DFT results

At the PBEsol level, VAu intermetallic [#129] shows a volume of the conventional unit cell of 60.16 Å³ and a number of formula units Z of 2. According to LDA, Sn2P2S6 [Pc] has a volume of the conventional unit cell of 463.2 Å³ and a number of atoms in the cell of 20. According to HSE06, hexagonal perovskite CsVCl$_3$ (remark: not the ground state) has a volume of the conventional unit cell (10 atoms) of 293.5 Å³. At the r2SCAN+rVV10 level, strontium lead tin bromide (SrPbSnBr$_6$) [#102] shows a volume of the conventional unit cell of 673.0 Å³ and a number of atoms in the cell of 18. At the revPBE+D3(BJ) level, Cd2SSe [Cm] shows a volume of the conventional unit cell of 214.2 Å³ and a number of formula units Z of 2. At the r2SCAN+SOC level, Ca6InGaO2 [Fm-3m] shows a volume of the conventional unit cell (40 atoms) of 893.4 Å³. At the r2SCAN level, Na$_7$Te$_2$F$_3$ [#123] shows a volume of the conventional unit cell (Z = 3) of 703.4 Å³. According to r2SCAN+D3(BJ), Sb$_2$Te$_3$ [#166] has a volume of the conventional unit cell (hexagonal axes) of 487.3 Å³ and a number of formula units Z of 3. At the r2SCAN+U level, thallium indium plutonium chloride (TlInPuCl$_6$) [#7] shows a volume of the conventional unit cell (18 atoms) of 536.2 Å³. At the PBE level, Ni2MnIn [Fm-3m] shows a volume of the conventional unit cell of 222.6 Å³ and a number of formula units Z of 4. At the HSE06 level, wurtzite HgTe [P63mc] shows a volume of the conventional unit cell of 141.9 Å³ and a number of formula units Z of 2. According to MACE-MPA-0 (machine-learned potential), manganese bismuth iron oxide (MnBi$_2$FeO$_6$) [#148] has a volume of the conventional unit cell (hexagonal axes, 30 atoms) of 377.3 Å³. According to PET-OMAD-S (machine-learned potential), LiScIrSb [F-43m] has a volume of the conventional unit cell (16 atoms) of 259.6 Å³. At the r2SCAN level, Zn$_2$GeSiSbAs$_3$ [#1] shows a volume of the conventional unit cell of 187.2 Å³ and a number of atoms in the cell of 8. According to r2SCAN, VPO$_5$ [#2] has a volume of the conventional unit cell (28 atoms) of 352.8 Å³ and a volume per atom of 12.60 Å³. According to MACE-MPA-0 (machine-learned potential), ZnIn$_2$GeO$_6$ [#187] has a volume of the conventional unit cell (10 atoms) of 125.0 Å³ and a volume per atom of 12.50 Å³.